Calculated properties

TaNb3Ru2 [Amm2] by DFT-LDA → cell volume 191.1 Å³, number of atoms in the cell 12
ScIrCo$_4$ intermetallic [F-43m, no. 216] by HSE06 hybrid DFT → unit cell volume 313.6 Å³, number of atoms in the cell 24
ordered Cd$_{0.8}$Zn$_{0.2}$Te [I-4, no. 82] by r2SCAN+rVV10 → volume of the conventional unit cell (20 atoms) 663.6 Å³, volume per atom 33.18 Å³
HfNi5RuZn [Amm2] by r2SCAN meta-GGA → unit cell volume 197.9 Å³, number of formula units Z 2
Ta20W4AsS3 [P4mm] by r2SCAN meta-GGA → conventional cell volume (28 atoms) 490.8 Å³
yttrium scandium gold germanide (YScAu$_2$Ge$_2$) [P3m1, no. 156] by DFT (PBEsol) → unit cell volume (Z = 1) 115.6 Å³, volume per atom 19.27 Å³
rutile-type CrO$_2$ by DFT (PBEsol) → unit-cell volume (6 atoms) 56.04 Å³
titanium niobium oxide (Ti$_3$NbO$_8$) [P2/m, no. 10] by r2SCAN meta-GGA → volume of the unit cell 129.1 Å³, number of formula units Z 1, volume per atom 10.76 Å³
niobium tungsten oxide (NbWO$_5$) [I4mm, no. 107] by SevenNet-l3i5 (machine-learned potential) → unit cell volume (14 atoms) 269.6 Å³, volume per atom 19.26 Å³
Hf5Ge3 [P63/mcm] by r2SCAN meta-GGA → cell volume V (Z = 2) 302.4 Å³
calcium lutetium oxide (CaLu$_2$O$_4$) [Fd-3m, no. 227] by HSE06 hybrid DFT → conventional cell volume 844.0 Å³, number of atoms in the cell 56, volume per atom 15.07 Å³
Ca$_6$Mg$_3$Al intermetallic [P2$_1$/m, no. 11] by r2SCAN meta-GGA → conventional cell volume (20 atoms) 642.6 Å³
FrWF6 [C2/c] by r2SCAN+U → unit-cell volume (Z = 4) 640.6 Å³
Ca7GdF16 [P-6m2] by r2SCAN meta-GGA → volume of the conventional unit cell 301.9 Å³, number of formula units Z 1, volume per atom 12.58 Å³
Ba2YNbO6 [Fm-3m] by MACE-MPA-0 (machine-learned potential) → unit cell volume (Z = 4) 626.9 Å³, volume per atom 15.67 Å³
Sr(NH$_2$)$_2$ [I4$_1$/amd, no. 141] by r2SCAN meta-GGA → conventional cell volume (Z = 4) 329.6 Å³
CuZnSSe [P3m1] by DFT (PBE) → unit cell volume (Z = 1) 82.27 Å³
Nb$_2$Ru intermetallic [I4/mmm, no. 139] by r2SCAN meta-GGA → unit-cell volume 99.24 Å³, number of formula units Z 2
U$_3$O$_6$F [P2$_1$/m, no. 11] by r2SCAN meta-GGA → unit cell volume (Z = 2) 248.6 Å³
yttrium germanide (Y$_3$Ge$_4$) [Cmcm, no. 63] by r2SCAN+rVV10 → unit cell volume 613.8 Å³, number of atoms in the cell 28, volume per atom 21.92 Å³
rock-salt TiC [Fm-3m] by GFN1-xTB (tight binding) → unit cell volume (8 atoms) 78.40 Å³, volume per atom 9.800 Å³
PtCo4Ni3 [Pmm2] by DFT (PBEsol) → unit cell volume (Z = 1) 88.79 Å³, volume per atom 11.10 Å³
ordered ZnSn$_{0.75}$Si$_{0.25}$As$_2$ [C2, no. 5] by r2SCAN meta-GGA → volume of the conventional unit cell 780.0 Å³, number of atoms in the cell 32
ZrGe$_2$SiO$_8$ [Cmmm, no. 65] by PET-MAD-S 1.6+D3(BJ) (machine-learned potential) → unit cell volume (Z = 2) 232.5 Å³